- Ti6Ir7Al16 (110) (space group Fm-3m, no. 225), top layer TiAl2 (out of Ti2Al2), then 2 Al and, on the other side, top layer Ti (out of Ti2Al2), then Ti2Ir3Al8, Ti2Al2 and 2 Al: DFT-r2SCAN mean E_surf 1.92 J/m2, mean tensile surface stress averaged over in-plane directions 2.2 N/m
- CdZn4Se5 (001) (space group I-4m2, no. 119), top layer half a plane of Zn, then Se, Zn, Se, Zn, Se and Cd and, on the other side, top layer half a plane of Zn, then Se, Zn, Se and Cd: DFT-r2SCAN mean E_surf 0.58 J/m2, mean tensile surface stress averaged over in-plane directions -0.2 N/m
- TbRhIn (11-21) (space group P-62m, no. 189), top layer 2 Rh, then 2 Tb and, on the other side, top layer RhIn, then Tb: DFT-r2SCAN mean E_surf 1.16 J/m2, mean tensile surface stress averaged over in-plane directions 1.2 N/m
- TmIr3B2 (11-21) (space group P6/mmm, no. 191), top layer TmIr2B2, then Ir and, on the other side, top layer Ir, then TmIr2B2: DFT-r2SCAN mean E_surf 2.04 J/m2, mean tensile surface stress averaged over in-plane directions 3.4 N/m
- Hg3Se2S (110) (space group Cc, no. 9), top layer Se, then Hg and Se and, on the other side, top layer Hg, then Se, Hg and Se: r²SCAN+rVV10 mean E_surf 0.40 J/m2, mean tensile surface stress averaged over in-plane directions 0.2 N/m
- Ti13S24 (113) (space group P-1, no. 2), top layer TiS3 (out of Ti6S12), then Ti6S10 (out of Ti7S12) and Ti6S12 and, on the other side, top layer TiS2 (out of Ti7S12), then Ti5S9 (out of Ti6S12) and Ti7S12: DFT-r2SCAN mean E_surf 0.72 J/m2, mean tensile surface stress averaged over in-plane directions 0.0 N/m
- TaW7 (space group Im-3m), (211) surface, ending in 4 W over TaW3 and, on the other side, ending in TaW3 over 4 W: DFT-r2SCAN mean E_surf 3.71 J/m2, mean tensile surface stress averaged over in-plane directions 3.3 N/m
- BaSrZn (103) (space group I4mm, no. 107), top layer half a plane of Sr, then Zn and, on the other side, top layer half a plane of Sr, then Ba: DFT-r2SCAN mean E_surf 0.52 J/m2, mean tensile surface stress averaged over in-plane directions 0.1 N/m